Simulation summary

When HfAs (P2₁3) is calculated with r2SCAN, the total spin moment is 0.00 μB/formula unit.
We ran r2SCAN on InAsSe (Pnma) and found that its total spin moment is 0.00 μB/formula unit.
When ThAs₃N (P2₁/m) is calculated with r2SCAN, the total spin moment is 0.00 μB/formula unit.
We ran r2SCAN on Mo₃Fe₄Si₄ (Immm) and found that its total spin moment is 0.00 μB/formula unit.
When Ca(OH)Cl·5H₂O (C2) is calculated with r2SCAN+D3, the total spin moment is 0.00 μB/formula unit.
We ran PBE on K₂TaCl₆ (Fm3̄m) and found that its total spin moment is 1.00 μB/formula unit.
When Pb₂RuNbO₆ (P4/mmm) is calculated with LDA (remark: another spin order may be lower), the total spin moment is 0.85 μB/formula unit.
We ran r2SCAN on Ti₅Si (R32) and found that its total spin moment is 0.00 μB/formula unit.
When BaCa₂O₃ (I4/mmm) is calculated with r2SCAN, the total spin moment is 0.00 μB/formula unit.
When FePt₂Zn (P4/mmm) is calculated with r2SCAN, the total spin moment is 3.72 μB/formula unit.
When PdH (Fm-3m) is calculated with r2SCAN+rVV10, the total spin moment is 0.00 μB/formula unit.
When NiIrSi (Pnma) is calculated with r2SCAN, the total spin moment is 0.00 μB/formula unit.
We ran r2SCAN on KCu₂O₂ (I4₁/amd) and found that its total spin moment is 1.0 μB/formula unit.
We ran r2SCAN on kotoite-type Ni₃(BO₃)₂ and found that its total spin moment is 0.00 μB/formula unit.
When TbCuP₂ (I4̄m2) is calculated with PBEsol+SOC (remark: another spin order may be lower), the total spin moment is 5.68 μB/formula unit.
We ran r2SCAN on BaLaCu₂Sb₂ (P3̄m1) and found that its total spin moment is 0.00 μB/formula unit.
When Sc2SiTe4 (C2/m) is calculated with r2SCAN+rVV10, the total spin moment is 0.00 μB/formula unit.
When Ba2CeTcO6 (Fm-3m) is calculated with PBEsol, the total spin moment is 0.00 μB/formula unit.
When K2PdBr4 (P4/mmm) is calculated with PBE, the total spin moment is 0.00 μB/formula unit.
When szomolnokite (FeSO₄·H₂O) (C2/c) is calculated with revTPSS (remark: in its own antiferromagnetic order), the total spin moment is 0.00 μB/formula unit.
When Rb₂MgHfS₄ (C2) is calculated with r2SCAN+rVV10, the total spin moment is 0.00 μB/formula unit.
When Ti3Co3Ge2Si (P-62m) is calculated with LDA, the total spin moment is 0.00 μB/formula unit.
When BiSc3O6 (Ia-3) is calculated with r2SCAN, the total spin moment is 0.00 μB/formula unit.
When ZnO (I4/m) is calculated with HSE06, the total spin moment is 0.00 μB/formula unit.
We ran r2SCAN0 on CuFeSe₂ (P4̄2m) (remark: in its own antiferromagnetic order) and found that its total spin moment is 0.00 μB/formula unit.
When MoO₂Cl₂ (P4/mbm) is calculated with PBE, the total spin moment is 0.00 μB/formula unit.
We ran r2SCAN+rVV10 on CuSb (P6₃/mmc) and found that its total spin moment is 0.00 μB/formula unit.
When Sc₆Sn₂O (P3̄m1) is calculated with r2SCAN+rVV10 (remark: the magnetic order is undecided), the total spin moment is 4.78 μB/formula unit.
When SrMnSO₆ (P312) is calculated with PBEsol, the total spin moment is 3.00 μB/formula unit.
When BeSiO₃ (R3̄) is calculated with r2SCAN, the total spin moment is 0.00 μB/formula unit.
We ran r2SCAN on K₈Al₂O₇ (P2₁/c) and found that its total spin moment is 0.00 μB/formula unit.
When Ca₆PtPbN₂ (Fm3̄m) is calculated with r2SCAN, the total spin moment is 0.00 μB/formula unit.